Simulation summary

| Crystal | Space group | System | Functional | Result |
|---|---|---|---|---|
| F6 Rh1 Sc1 | #148 | at T = 600 K | DFT-r2SCAN | frequency below which phonons contribute 50% of κL in 100 nm grains 77 cm^-1; frequency below which phonons contribute 90% of κL in 100 nm grains 299 cm^-1 |
| Al2 Ba1 S6 Sn1 | #15 | at T = 300 K | r2SCAN+rVV10 | frequency below which phonons contribute 50% of κL in 100 nm grains 48 cm^-1; frequency below which phonons contribute 90% of κL in 100 nm grains 186 cm^-1 |
| In2 Ni1 S4 | #74 | at T = 300 K | DFT-r2SCAN | frequency below which phonons contribute 50% of κL in 100 nm grains 55 cm^-1; frequency below which phonons contribute 90% of κL in 100 nm grains 146 cm^-1 |
| Cl9 Cs5 Nb2 S4 | #71 | at T = 300 K | r2SCAN+rVV10 | frequency below which phonons contribute 50% of κL in 100 nm grains 26 cm^-1; frequency below which phonons contribute 90% of κL in 100 nm grains 67 cm^-1 |
| Cl4 Tc1 | #61 | at T = 300 K | r2SCAN+rVV10 | frequency below which phonons contribute 50% of κL in 100 nm grains 38 cm^-1; frequency below which phonons contribute 90% of κL in 100 nm grains 138 cm^-1 |
| perovskite CsCaF3 | - | at T = 300 K | DFT-r2SCAN | frequency below which phonons contribute 50% of κL in 100 nm grains 196 cm^-1; frequency below which phonons contribute 90% of κL in 100 nm grains 282 cm^-1 |
| wurtzite-stannite Cu2MnSiSe4 | - | at T = 300 K | DFT-r2SCAN | frequency below which phonons contribute 50% of κL in 100 nm grains 39 cm^-1; frequency below which phonons contribute 90% of κL in 100 nm grains 96 cm^-1 |
| MgCo2SbO6 | R3 | at 600 K | r2SCAN+U | frequency below which phonons contribute 50% of κL in 100 nm grains 99 cm^-1; frequency below which phonons contribute 90% of κL in 100 nm grains 210 cm^-1 |
| Zr9S2 | I41/amd | at 300 K | DFT-r2SCAN | frequency below which phonons contribute 50% of κL in 100 nm grains 58 cm^-1; frequency below which phonons contribute 90% of κL in 100 nm grains 135 cm^-1 |
| Cu1 I2 O2 Sr2 | #139 | at T = 300 K | r2SCAN+rVV10 | frequency below which phonons contribute 50% of κL in 100 nm grains 62 cm^-1; frequency below which phonons contribute 90% of κL in 100 nm grains 225 cm^-1 |
| As1 Rh1 Se1 | #198 | at T = 300 K | DFT-r2SCAN | frequency below which phonons contribute 50% of κL in 100 nm grains 112 cm^-1; frequency below which phonons contribute 90% of κL in 100 nm grains 187 cm^-1 |
| TbS2 | P21/c | at 300 K | DFT-r2SCAN | frequency below which phonons contribute 50% of κL in 100 nm grains 66 cm^-1; frequency below which phonons contribute 90% of κL in 100 nm grains 160 cm^-1 |
| barytocalcite BaCa(CO3)2 | - | at T = 300 K | DFT-r2SCAN | frequency below which phonons contribute 50% of κL in 100 nm grains 52 cm^-1; frequency below which phonons contribute 90% of κL in 100 nm grains 226 cm^-1 |
| black dioptase (CuSiO3) | - | at T = 600 K | DFT-r2SCAN | frequency below which phonons contribute 50% of κL in 100 nm grains 63 cm^-1; frequency below which phonons contribute 90% of κL in 100 nm grains 226 cm^-1 |
| Al2 Ca2 O5 | #69 | at T = 600 K | DFT-r2SCAN | frequency below which phonons contribute 50% of κL in 100 nm grains 111 cm^-1; frequency below which phonons contribute 90% of κL in 100 nm grains 597 cm^-1 |
| Co1 Ga1 Mg1 O4 | #91 | at T = 600 K | r2SCAN+U | frequency below which phonons contribute 50% of κL in 100 nm grains 124 cm^-1; frequency below which phonons contribute 90% of κL in 100 nm grains 271 cm^-1 |
| Fe1 Mg1 O12 P4 | #15 | at T = 600 K | r2SCAN+U | frequency below which phonons contribute 90% of κL in 100 nm grains 515 cm^-1 |
| Cu2 O3 Zn1 | #59 | at T = 300 K | DFT-r2SCAN | frequency below which phonons contribute 50% of κL in 100 nm grains 102 cm^-1; frequency below which phonons contribute 90% of κL in 100 nm grains 275 cm^-1 |
| Ca4 P2 Te1 | #122 | at T = 600 K | r2SCAN+rVV10 | frequency below which phonons contribute 50% of κL in 100 nm grains 58 cm^-1; frequency below which phonons contribute 90% of κL in 100 nm grains 198 cm^-1 |
| Au2 Ba1 O4 | #88 | at T = 600 K | DFT-r2SCAN | frequency below which phonons contribute 50% of κL in 100 nm grains 56 cm^-1; frequency below which phonons contribute 90% of κL in 100 nm grains 139 cm^-1 |
| Ca1 N2 Sr1 | #12 | at T = 300 K | DFT-r2SCAN | frequency below which phonons contribute 50% of κL in 100 nm grains 82 cm^-1; frequency below which phonons contribute 90% of κL in 100 nm grains 226 cm^-1 |
| NaCa2Al2(PO4)2(OH)F4·2H2O | #11 | at T = 600 K | DFT-r2SCAN | frequency below which phonons contribute 50% of κL in 100 nm grains 70 cm^-1; frequency below which phonons contribute 90% of κL in 100 nm grains 249 cm^-1 |
| Rb2P2S6 | Immm | at 300 K | r2SCAN+rVV10 | frequency below which phonons contribute 50% of κL in 100 nm grains 42 cm^-1; frequency below which phonons contribute 90% of κL in 100 nm grains 305 cm^-1 |
| K3 Np1 O6 | #14 | at T = 300 K | DFT-r2SCAN | frequency below which phonons contribute 50% of κL in 100 nm grains 50 cm^-1; frequency below which phonons contribute 90% of κL in 100 nm grains 557 cm^-1 |
| Mg1 Pd2 Sb2 Zr1 | #122 | at T = 300 K | DFT-r2SCAN | frequency below which phonons contribute 50% of κL in 100 nm grains 63 cm^-1; frequency below which phonons contribute 90% of κL in 100 nm grains 120 cm^-1 |
| Co1 Mn4 O8 | #12 | at T = 600 K | r2SCAN+U | frequency below which phonons contribute 50% of κL in 100 nm grains 116 cm^-1; frequency below which phonons contribute 90% of κL in 100 nm grains 363 cm^-1 |
| Co1 Fe1 O12 Ta4 | #65 | at T = 600 K | r2SCAN+U | frequency below which phonons contribute 50% of κL in 100 nm grains 88 cm^-1; frequency below which phonons contribute 90% of κL in 100 nm grains 331 cm^-1 |
| Cl1 Nd3 O8 Si2 | #15 | at T = 300 K | DFT-r2SCAN | frequency below which phonons contribute 50% of κL in 100 nm grains 65 cm^-1; frequency below which phonons contribute 90% of κL in 100 nm grains 421 cm^-1 |
| Lu2 O7 Si2 | #14 | at T = 300 K | DFT-r2SCAN | frequency below which phonons contribute 50% of κL in 100 nm grains 73 cm^-1; frequency below which phonons contribute 90% of κL in 100 nm grains 221 cm^-1 |
| Al2 Ca2 Se5 | #164 | at T = 300 K | r2SCAN+rVV10 | frequency below which phonons contribute 50% of κL in 100 nm grains 76 cm^-1; frequency below which phonons contribute 90% of κL in 100 nm grains 127 cm^-1 |
| Bi1 La1 O4 | #15 | at T = 300 K | DFT-r2SCAN | frequency below which phonons contribute 50% of κL in 100 nm grains 70 cm^-1; frequency below which phonons contribute 90% of κL in 100 nm grains 279 cm^-1 |
| B2 Ga2 O7 Sr1 | #63 | at T = 300 K | DFT-r2SCAN | frequency below which phonons contribute 90% of κL in 100 nm grains 326 cm^-1 |